Crystal; Space group; Case; Functional; Remark; Result; expt.
Ni5CuGe2; Pbam; -; r²SCAN; -; "4p-projected electron count per Ge site in the occupied bands 3.1; mean energy of the filled germanium 4p states measured from the Fermi level -5.14 eV"; -
Ba6Sn2NF; Fm-3m; -; r²SCAN+rVV10; -; "5p-projected electron count per Ba site in the occupied bands 6.0; mean energy of the filled barium 5p states measured from the Fermi level -14.24 eV; 5s-projected electron count per Sn site in the occupied bands 1.7; mean energy of the filled tin 5s states measured from the Fermi level -6.44 eV; 5p-projected electron count per Sn site in the occupied bands 4.2; mean energy of the filled tin 5p states measured from the Fermi level -1.11 eV"; -
GdBiFe2O6; Pmn2_1; -; r²SCAN; -; formation energy per atom -2.10 eV per atom; -
Ca2MnGe2; C2/m; -; r²SCAN; -; "average QTAIM charge of Ca 1.35 e; average QTAIM charge of Mn 0.32 e; average QTAIM charge of Ge -1.51 e"; -
2H-tungsten diselenide; -; under uniaxial strain of -3% in the [0001] direction, other dimensions fixed; LDA; -; calculated band-gap energy 0.68 eV; WSe2 (P63/mmc): band gap = 1.2 eV (n-type)
Sn(100) on ZrO2(101) (tetragonal zirconia structure); -; -; r²SCAN+rVV10; this method failed a lab check: a work of adhesion's change between two substrates; "ideal work of separation (W_sep) 0.530 J/m2; Wad (capped at 2γ_metal) 0.526 J/m2; wetting angle θ 96.6 deg"; -
BaPd2Se4; P2_1/m; hole transport; r²SCAN + spin-orbit coupling; The undoped crystal's own electrons and holes change the coefficient by 10 μV/K or more up to 10¹⁸ per cm³ at 600 K and up to 10¹⁹ at 900 K, and the second set's often at heavier doping and lower temperature too. Those values, of which some even have their sign reversed, hang on the gap, and on giving electrons and holes the same relaxation time. r2SCAN usually makes a gap too narrow. HSE06 gives these bands a gap of 1.09 eV; "(PF/τ)_max (300 K) 9.5 ×10¹⁰ W/(m K² s); (PF/τ)_max (600 K) 21 ×10¹⁰ W/(m K² s); (PF/τ)_max (900 K) 26 ×10¹⁰ W/(m K² s)"; -
CuMg2InS4; I-42m; Mg_{In} center; r²SCAN with HSE06 band edges; further charges may be stable; "N_unpaired (q = 0) 1; N_unpaired (q = -1) 0.00"; -
CoPt; Pmma; -; r²SCAN; -; "average QTAIM charge of Co 0.58 e; average QTAIM charge of Pt -0.58 e"; -
beta-vanadyl sulfate; Pnma; temperature: 300 K; r²SCAN+U; -; third-order anharmonic force in classically sampled thermal configurations as a percent of the harmonic force 13; -
Cd3Zn3TeS3Se2; Cm; -; r²SCAN; -; "lattice constant a 17.99 angstrom; cell length b 4.129 angstrom; lattice constant c 8.270 angstrom; density ρ 5.086 g/cm3; average nearest-neighbor distance 2.439 angstrom; conventional-cell β 103.4 deg"; -
CaTeO3; Pca21; -; r²SCAN+rVV10; -; "bulk-to-shear modulus ratio 1.84; longitudinal wave velocity 3.51 km/s; transverse speed of sound 1.97 km/s; average elastic wave velocity vm 2.19 km/s; Debye temp. 255 K; minimum lattice thermal conductivity κ_min 0.63 W/(m·K)"; -
NiAs-type scandium monotelluride; -; (10-11) slab, half a plane of Sc termination above Te; r²SCAN+rVV10; -; electron work function 2.67 eV; -
BaPdSb; P-6m2; -; r²SCAN+rVV10; -; "stiffness coefficient c11 105 GPa; stiffness coefficient c12 71.0 GPa; stiffness coefficient c13 32.0 GPa; stiffness coefficient c33 72.9 GPa; stiffness coefficient c44 23.7 GPa"; -
As2SO2; C2; -; rev-vdW-DF2; -; atomic volume 19.1 Å³ per atom; -
Ba4IrAu; C2/c; -; r²SCAN+rVV10; -; "spontaneous magnetization 0.020 T; spin polarization of the density of states at the Fermi level -13 %"; -
C9H12O3S; P2_1; -; r²SCAN + spin-orbit coupling; -; "valence-band spin splitting Δv 0.00 meV; magnitude of the conduction-band spin splitting 0.00 meV"; -
manganese disulfide; -; Fe_{Mn} center in a sheet, doped with 8.33% iron; r²SCAN+rVV10; -; electron work function 6.01 eV; -
La4GeSeS2; P2/m; -; r²SCAN+rVV10; -; "bare intraband plasma frequency ħω_p 3.69 eV; unscreened plasma energy (minimum over polarisation directions) 3.55 eV; energy of the lowest-lying plasmon 11.92 eV; solar absorptance αs (opaque) 61 %; luminous transmittance T_lum for a 10 nm thin film 56 %; spectral width of the hyperbolic regime 0.00 eV"; -
BiInTe; R-3m; -; HSE06; -; calculated band-gap energy 0.00 eV; -
RbAsCl6; F-43m; -; r²SCAN+rVV10; -; electron effective mass 0.53 m_0; -
CsSrTaO4; P2_1/m; -; r²SCAN; -; formation energy per atom -2.87 eV per atom; -
Nb3MoC4; Cmmm; -; r²SCAN; -; atomic volume 11.0 Å³ per atom; -
K2BaAcF8; I-4m2; -; r²SCAN; -; magnetization M 0.08 μ_B/atom; -
Tl3Cr2USe6; C2/m; -; r²SCAN+rVV10; -; density of electronic states at εF 0.33 per eV per atom; -
ordered PbSe0.5Te0.5; Pmmn; neutral F_{i} center, supercell of 32 atoms; GGA-PBEsol; -; calculated energy separation between the highest filled and lowest empty states 0.000 eV; -
ZnBe3Se4; P-43m; -; r²SCAN; -; "most intense Raman peak 107 1/cm; percentage contribution of the strongest mode to the total integrated Raman intensity 31; Raman efficiency of the strongest peak 140 ×10⁻⁹ per cm per sr; total Raman scattering efficiency S 440 ×10⁻⁹ per cm per sr; orientationally averaged clamped-ion permittivity 5.78"; -
PbZn3S2Te2; R3m; -; r²SCAN; -; DOS within ~0.2 eV of EF 0.206 states/eV per atom; -
BaRhPt2Ga4; R-3m; -; r²SCAN; -; "barium electric field gradient (Vzz) -2.12 ×10²¹ V/m²; η of the EFG at Ba 0.00; Ba quadrupolar coupling constant CQ (absolute value) 12.1 MHz; highest Ba NQR frequency 6.06 MHz"; -
Cu3TaTe4; P-43m; -; MPB, on r²SCAN with the gap of HSE06; -; smallest centre-to-centre separation of a waveguide pair at λ = 1310 nm 1029 nm; -
2H-tantalum disulfide; -; under uniaxial strain of +3% in the [11-20] direction, other dimensions fixed; LDA; -; "DOS within ~0.2 eV of EF 0.807 states/eV per atom; E(ε) − E(0) 9.958 meV/atom; σ (uniaxial, tension positive) 5.859 GPa"; -
HfNbMn4; F-43m; -; r²SCAN; -; "hafnium electric field gradient (Vzz) -3.11 ×10²¹ V/m²; η of the EFG at Hf 0.73; Hf quadrupolar coupling constant CQ (absolute value) 254 MHz; highest Hf NQR frequency 51.3 MHz; niobium electric field gradient (Vzz) -4.53 ×10²¹ V/m²; η of the EFG at Nb 0.68"; -